DFT results

DFT-r2SCAN predicts that AgCa8Pd3 in P422 has a cell volume (12 atoms) of 341.4 Å³.

DFT-r2SCAN predicts that Hf2N2Te in P-3m1 has a cell volume of 81.75 Å³, a number of atoms in the cell of 5 and a volume per atom of 16.35 Å³.

BLYP predicts that KLaTi2O6 in Pmm2 has a cell volume (10 atoms) of 129.2 Å³ and a volume per atom of 12.92 Å³.

PET-OMat-S (machine-learned potential) predicts that Be2Hg2Te7Zn3 in R3m has a cell volume (hexagonal axes) of 1238 Å³, a number of formula units Z of 3 and a volume per atom of 29.48 Å³.

EAM (force field) gives Co4Pt5Cu in P4/mmm a cell volume of 128.7 Å³ and a number of atoms in the cell of 10.

DFT-r2SCAN gives Ag3Sr7 in P63mc a cell volume of 813.8 Å³ and a number of formula units Z of 2.

DFT-r2SCAN predicts that AuBa4Cu in P2/m has a cell volume (6 atoms) of 247.9 Å³ and a volume per atom of 41.32 Å³.

DFT (LDA) gives ordered Au2Te0.5Se0.5 in P4mm a cell volume of 140.3 Å³ and a number of atoms in the cell of 6.

PET-OMat-S (machine-learned potential) predicts that ZrHfC2 in R-3m has a cell volume (hexagonal axes) of 153.5 Å³, a number of formula units Z of 3 and a volume per atom of 12.79 Å³.

r²SCAN+U predicts that F6InTa in R-3 has a cell volume (hexagonal axes, Z = 3) of 390.2 Å³.

DFT-HSE06 gives Au3BiInSn in R3 a cell volume (hexagonal axes, 18 atoms) of 421.3 Å³ and a volume per atom of 23.41 Å³.

PET-OMat-S (machine-learned potential) gives LaInSe2 in Pmn21 a cell volume of 218.9 Å³ and a number of formula units Z of 2.

DFT-r2SCAN predicts that C15 Fe2Y has a cell volume of 398.9 Å³ and a number of formula units Z of 8.

PET-MAD-S 1.6 (machine-learned potential) predicts that rock-salt NbC in Fm-3m has a cell volume (8 atoms) of 91.21 Å³.

MACE-MPA-0 (machine-learned potential) gives NiRh2 in Immm a cell volume of 79.59 Å³ and a number of formula units Z of 2.

r²SCAN+D4 gives Er3Al5O12 in Ia-3d a cell volume (160 atoms) of 1688 Å³.